Computed values

KLiTiF₆ [P312]; r2SCAN; vibrational contribution to the entropy at 50 K: 25.2 J/(mol K); vibrational contribution to the entropy at 100 K: 73.8 J/(mol K); vibrational contribution to the entropy at 200 K: 162.0 J/(mol K); vibrational contribution to the entropy at 298 K: 231.3 J/(mol K); vibrational contribution to the entropy at 600 K: 372.6 J/(mol K); vibrational contribution to the entropy at 1000 K: 483.3 J/(mol K)
Y₂Cu(SO₄)₂(TeO₃)₂ [P-1]; r2SCAN; vibrational contribution to the entropy at 50 K: 32 J/(mol K); vibrational contribution to the entropy at 100 K: 113 J/(mol K); vibrational contribution to the entropy at 200 K: 277 J/(mol K); vibrational contribution to the entropy at 298 K: 410 J/(mol K); vibrational contribution to the entropy at 600 K: 706 J/(mol K); vibrational contribution to the entropy at 1000 K: 953 J/(mol K)